Crystal & Space group & System & Theory & Result \\
\hline
MgMo2Si2 & P4/mbm & (110) surface, ending in half a plane of Mg over Mo & r²SCAN & outer atoms move out from slab middle (Mg) 0.09 Å \\
orthorhombic Pb₂GaSbS₅ & Cmc2₁ & - & r²SCAN & volume 24.3 Å³ per atom \\